Computed values

When chromium orthophosphate (Pnma, No. 62) is calculated with r2SCAN+U, the field gradient Vzz (Cr) is -5.09 ×10²¹ V/m², the field gradient's asymmetry (Cr) is 0.12, the quadrupole coupling size (Cr) is 18.5 MHz, the highest NQR line (Cr) is 9.26 MHz, the field gradient Vzz (P) is 2.84 ×10²¹ V/m² and the field gradient's asymmetry (P) is 0.95.
When V12Zn3Al (Pmmm) is calculated with r2SCAN, the plasma frequency is 1.71 eV, the rms Fermi velocity is 1.28 ×10⁵ m/s, the resistivity times mean free path is 24.0 ×10⁻¹⁶ Ω m², the lowest plasma frequency is 1.61 eV, the highest plasma frequency is 1.77 eV and the resistivity times mean free path along best axis is 23.3 ×10⁻¹⁶ Ω m².
When Zr5Sn3O (P63/mcm, No. 193) is calculated with r2SCAN, the states at Fermi level with spin-orbit coupling is 0.55 per eV per atom.
When UCoGa5 (P4/mmm, No. 123) (+2% uniaxial strain parallel to [001]) is calculated with WC, the density of states within about 0.2 eV of the Fermi level is 0.730 states/eV per atom.
When a Mn(Sc) center in Sc3Ga5O12 (Ia-3d, No. 230) is calculated with HSE06, the transition level above valence band (+2/+1) is 0.13 eV, the transition level below conduction band (+2/+1) is 5.32 eV, the transition level above valence band (+1/0) is 1.04 eV, the transition level below conduction band (+1/0) is 4.41 eV, the transition level above valence band (0/-1) is 1.89 eV and the transition level below conduction band (0/-1) is 3.55 eV.
We ran HSE06 on KCu3O2(AsO4)2 (C2/m) and found that its calculated band gap is 1.89 eV.
When AgSbTe (Pnma, No. 62) is calculated with the study of doping limits (r2SCAN+rVV10, against HSE06's band edges), the p-type doping limit above the valence-band top is -0.56 eV and the n-type doping limit below the conduction-band bottom is 0.043 eV.
When Ca2Cu7Al (P-4m2, No. 115) is calculated with r2SCAN, the absorption of a small sphere in water (400 to 700 nm) is 28 μm²/μm³ and the absorption of a small sphere in water (700 to 1350 nm) is 2.7 μm²/μm³.